Compound; Symmetry; Case; Method; Remark; Result; experimental value
Ir3 Mg1 Sc2; Cmmm; -; r2SCAN; -; "elastic tensor component C11 281 GPa; elastic tensor component C12 107 GPa; elastic tensor component C13 125 GPa; elastic tensor component C22 283 GPa; elastic tensor component C23 125 GPa; elastic tensor component C33 267 GPa"; -
Hf2N2Se; Immm; (100) surface, 7.1 Å film; PBEsol; -; conduction band minimum below the vacuum level 2.7 eV; -
monolayer InSe contacted by Ti(101̄0); -; -; r²SCAN+rVV10; the sheet didn't stay whole; "ideal work of separation (unrelaxed) 5.010 J/m²; sheet-to-surface distance 1.316 Å; contact work function 4.003 eV; E_vac(with sheet) − E_vac(without sheet) 1.040 eV"; -
Cl9 Cs3 Mn2 Rb1; P3̄m1; -; r²SCAN+U+rVV10; -; cell volume per atom 30 Å³ per atom; -
RbBeP; P63/mmc; -; PBEsol; -; bulk modulus B0 46 GPa; -
Ba2UCrO6; Fm-3m; -; PBEsol; -; net magnetization 0.4 Bohr magnetons per atom; -
BaF₂(110)/Ba₃In₂O₆(001) junction; -; -; r²SCAN+rVV10; -; "ideal work of separation 0.954 J/m²; minimum distance across the interface d_min 2.55 Å; dipole potential step across the interface -0.498 eV"; -
Br8 In2 Mn3; C2/m; -; r²SCAN+U+rVV10; -; "density of states effective mass for electrons 4.1 m_0; effective density of states in the conduction band at 300 K 2.1e+20 cm^-3; energy difference from the first conduction band to the next with the same spin 0.01 eV; hole effective mass 1.5 m_0; hole DOS effective mass 2.3 m_0; 300 K effective density of valence-band states NV 8.6e+19 cm^-3"; -
S3 Sn1 Te1 Zr1; P3m1; -; r²SCAN+D3(BJ); -; average DOS within approximately ±0.2 eV of the Fermi level 0.245 states/eV per atom; -
B4 Pu1 Ru1; Cmmm; -; r2SCAN; -; cell volume per atom 10 Å³ per atom; -
C3 Cr4 Ga3 Mo2; C2/c; -; r2SCAN; -; cell volume per atom 12 Å³ per atom; -
MoCr2Al8; C2/m; -; r2SCAN; -; "mass density 4.27 g/cm³; E_compound − E_competing phases 50 meV per atom; cohesive energy Ec 3.97 eV atom⁻¹; density of states at the Fermi level 0.36 per eV per atom"; -
Ca1 Ge4 Ir2 Y1; Immm; -; r2SCAN; -; "modulus of rigidity 51.6 GPa; Young's modulus (Y) 136 GPa; Poisson's coefficient ν 0.32; mass density 8.81 g/cm³; bulk modulus B 123 GPa; Ranganathan–Ostoja-Starzewski anisotropy index 0.62"; -
Ag2In2Bi; P4/mbm; -; r2SCAN; -; "elastic tensor component C11 77.5 GPa; elastic tensor component C12 62.8 GPa; elastic tensor component C13 51.1 GPa; elastic tensor component C33 60.3 GPa; elastic tensor component C44 7.2 GPa; elastic tensor component C66 20.7 GPa"; -
SrSb2O4; C2/m; electrons; r²SCAN + spin-orbit coupling; -; "peak thermoelectric power factor per relaxation time at 300 K 15 ×10¹⁰ W/(m K² s); peak thermoelectric power factor per relaxation time at 600 K 36 ×10¹⁰ W/(m K² s); peak thermoelectric power factor per relaxation time at 900 K 50 ×10¹⁰ W/(m K² s)"; -
N1 Ru2 Zr1; P4/nmm; with the lattice vectors of ZrNb₂N; r2SCAN; doubtful; bulk modulus B0 105 GPa; -
ilmenite ZnSnO₃; -; Ni dopant on a Sn site, optimal growth conditions for forming the defect; r²SCAN with HSE06 band edges; further charges may be stable; "defect formation energy ΔHD,q (q = 0, EF = EV) 1.11 eV; defect formation energy ΔHD,q (q = -1, EF = EV) 3.60 eV; defect formation energy ΔHD,q (q = -2, EF = EV) 6.37 eV"; -
SrNH; Pnma; H vacancy; r²SCAN with HSE06 band edges; -; spectral width of the emission at T = 300 K (e⁻ capture, initial q = 0) 0.52 eV; -
ordered AgGa₀.₅Al₀.₅; C2/c; -; r2SCAN; -; "modulus of rigidity 36.7 GPa; Young's modulus (Y) 97.2 GPa; Poisson's coefficient ν 0.32; mass density 7.79 g/cm³; bulk modulus B 91.5 GPa; Ranganathan–Ostoja-Starzewski anisotropy index 0.25"; -
Al3 Ge2 O14 Sb1 Sr3; P321; T = 300 K; r2SCAN; -; "frequency below which phonons contribute 50% of κL in 100 nm grains 75 cm-1; frequency below which phonons contribute 90% of κL in 100 nm grains 316 cm-1"; -
HfZr3O8; P1; F on O's site, site 1a at 0.34 0.36 0.4; r²SCAN with HSE06 band edges; -; "ZPL (h⁺ capture at q = 0) 4.93 eV; lattice reorganization energy λ (h⁺ capture, initial q = 0) 0.78 eV; average phonon energy ⟨ħω⟩ for hole trapping at a defect of charge 0 70 meV; lower bound on the electron–phonon coupling strength (Huang–Rhys S) for hole capture at defect charge 0 11.2; classical hole capture barrier (q = 0) 5.49 eV; luminescence band maximum for radiative capture of a hole by the defect with charge 0 4.15 eV"; -
C₅H₉NO₂PbS; P2₁; -; r²SCAN+rVV10; -; "theoretical Eg (direct) 3.76 eV; theoretical electronic band gap Eg with SOC included 3.07 eV"; -
MgRh3B2; P6/mmm; -; r2SCAN; -; "average partial charge on magnesium by Bader partitioning 1.63 e; average partial charge on rhodium by Bader partitioning -0.55 e; average partial charge on boron by Bader partitioning 0.01 e"; -
TaNb2Mo5; I4/mmm; (100) surface, 6.7 Å film; r²SCAN+SOC; -; average DOS within approximately ±0.2 eV of the Fermi level 1.047 states/eV per atom; -
monolayer PtTe₂ contacted by Mo(110); -; -; r²SCAN+rVV10; -; "ideal work of separation (unrelaxed) 1.99 J/m²; sheet-to-surface distance 2.49 Å; contact work function 4.77 eV; E_vac(with sheet) − E_vac(without sheet) -0.0907 eV"; -
Tb2Ge2O7; Fd-3m; element: Ge; a learned potential, harmonic, on a structure that the potential relaxed and DFT didn't; -; "lowest Γ-point optical phonon frequency from a machine-learned potential (negative if imaginary) 69 cm-1; ω_max(Γ) (MLIP, no LO-TO splitting) 763 cm-1; lowest cell-doubling zone-boundary phonon frequency (MLIP, imaginary modes shown as negative) 71 cm-1; largest imaginary phonon frequency from a machine-learning potential (given as negative, 0 if none) 0 cm-1; maximum phonon frequency (machine-learning potential) 785 cm-1; average phonon frequency from a machine-learning interatomic potential 382 cm-1"; -
SrCd2Sb2; P-3m1; holes; r²SCAN + spin-orbit coupling; The undoped crystal's own electrons and holes change the coefficient by 10 μV/K or more up to 10¹⁸ per cm³ at 300 K, up to 10¹⁹ at 600 K and up to 10¹⁹ at 900 K, and the second set's often at heavier doping and lower temperature too. Those values, of which some even have their sign reversed, hang on the gap, and on giving electrons and holes the same relaxation time. r2SCAN usually makes a gap too narrow. HSE06 gives these bands a gap of 0.40 eV; "thermopower at 900 K for a doping level of 1e+18 cm⁻³ -83 μV/K; thermopower at 900 K for a doping level of 1e+19 cm⁻³ 32 μV/K; thermopower at 900 K for a doping level of 1e+20 cm⁻³ 170 μV/K"; -
Ge1 In1 Se3; P3̄1m; -; r²SCAN+rVV10; -; "average partial charge on indium by Bader partitioning 1.19 e; average partial charge on germanium by Bader partitioning 0.76 e; average partial charge on selenium by Bader partitioning -0.65 e"; -
NaAlH4; Cmcm; -; RPA@r²SCAN; -; formation enthalpy -0.2 eV atom⁻¹; NaAlH4 (I41/a): formation enthalpy = -115.5 kJ/mol (298 K)
Nb1 Ru6 Ta5; Immm; -; r2SCAN; -; "intraband plasma frequency 3.72 eV; RMS Fermi velocity 3.65 ×10⁵ m/s; ρλ 14.5 ×10⁻¹⁶ Ω m²; lowest plasma frequency ωp 3.22 eV; ħω_p (max) 4.32 eV; resistivity scaling figure of merit ρλ for the best axis 11.8 ×10⁻¹⁶ Ω m²"; -
Te2 Th1; P3̄m1; -; r²SCAN+rVV10; -; net magnetization 0.0 Bohr magnetons per atom; -
Ac1 Ba1 Br1 O2; I4mm; -; r²SCAN+rVV10; -; "average QTAIM atomic volume of Ba 26.4 Å^3; average QTAIM atomic volume of Ac 25.2 Å^3; average QTAIM atomic volume of O 15.7 Å^3; average QTAIM atomic volume of Br 40.4 Å^3"; -